Simulation summary

r2SCAN gives Ba<sub>4</sub>Zn<sub>3</sub>F<sub>14</sub> (No. 189) a mean Bader atomic volume of barium of 22.9 Å³, a mean Bader atomic volume of zinc of 9.4 Å³ and a mean Bader atomic volume of fluorine of 14.5 Å³.

r2SCAN+rVV10 gives Na2TlPbCl6 (R3) a mean Bader atomic volume of sodium of 9.1 Å³, a mean Bader atomic volume of thallium of 24.3 Å³, a mean Bader atomic volume of lead of 24.7 Å³ and a mean Bader atomic volume of chlorine of 33.9 Å³.

r2SCAN gives Ti<sub>2</sub>Mo<sub>2</sub>Ni (No. 139) a mean Bader atomic volume of titanium of 10.3 Å³, a mean Bader atomic volume of molybdenum of 17.9 Å³ and a mean Bader atomic volume of nickel of 17.6 Å³.

r2SCAN gives ScZr<sub>4</sub>Ti (No. 2) a mean Bader atomic volume of scandium of 14.5 Å³, a mean Bader atomic volume of zirconium of 25.6 Å³ and a mean Bader atomic volume of titanium of 18.8 Å³.